Task: estimate the r2SCAN+rVV10 result for Y₃La₅As₈ in No. 166.
Answer: lightness in the CIE L*a*b* color space 64, CIELAB a* 3, CIELAB yellow-blue coordinate b* -1 and C*ab 3

Q: What does r²SCAN give for Ga₄Pt₃MgCa₂ in No. 115?
A: The lightness in the CIE L*a*b* color space is 86, the CIELAB a* is 0.00, the CIELAB yellow-blue coordinate b* is 11 and the C*ab is 11.